1. Ba6SnNb4O18 in R-3m, Sn on Ba's site, site 6c at 0 0 0.09: r²SCAN with HSE06 band edges (remark: further charges may be stable) transition level above valence band (+2/0) 1.86 eV, transition level below conduction band (+2/0) 2.90 eV
2. Ba3TeS2(10-10) surface in P-3m1, No. 164, top layer Ba (out of BaS), then S (out of BaS) and BaTe: r²SCAN+rVV10 filled surface states above valence top 0.34 eV, empty surface states below conduction bottom 0.29 eV, tensile surface stress averaged over directions 0.1 N/m
3. TiSi2 (001) (Cmcm)/hexagonal MoSe2 (0001) interface: r²SCAN+rVV10 (remark: this method failed a lab check: work of separation) work of separation 0.55 J/m²
4. vertical WS2/GaSe heterostructure of monolayers: r²SCAN+rVV10 binding energy 14.8 meV/Å², spacing 3.52 Å, interface dipole 0.0493 eV
5. amorphous Si85Mg15 oxynitride with 50% N: r²SCAN+rVV10 (remark: a learned potential made the glass; this method failed its lab check; its conductivities tend to be low) Allen-Feldman thermal conductivity at 300 K 1.16 W/(m K), thermal diffusivity at 300 K 0.571 mm²/s
6. Ga3Al2N2P3 in Cm, No. 8: DFT (r2SCAN) mean distance from the P site to its 4 nearest neighbours 2.325 Å
7. Ta3Pd2PtIn3 in P-62m: DFT (PBEsol) density of states within about 0.2 eV of the Fermi level 0.681 states/eV per atom, shear modulus (Hill average) 49.71 GPa, Young's modulus (Hill average) 136.4 GPa, elastic constant C11 255.7 GPa, elastic constant C12 161.3 GPa, elastic constant C13 148.3 GPa
8. BeIn2Te4 in I-4: r²SCAN+rVV10 density 5.62 g/cm³, energy above competing phases -4 meV/atom, cohesive energy 3.18 eV/atom